## KBeAs in P63/mmc
r2SCAN results
misfit strain for the best symmetry-preserving match to Si(111): 0.7 %
smallest commensurate supercell area on Si(111) with at most 2% strain: 13 Å²
lattice mismatch strain with Si(111) for the best simple match that retains symmetry: 0.7 %
epitaxial strain on Si(111) (best simple match): 0.7 %

## Ca3Lu4O9 in R32
r2SCAN results
misfit strain for the best symmetry-preserving match to Si(111): 16.8 %
smallest commensurate supercell area on Si(111) with at most 2% strain: 116 Å²
lattice mismatch strain with Si(111) for the best simple match that retains symmetry: 16.8 %
epitaxial strain on Si(111) (best simple match): 16.8 %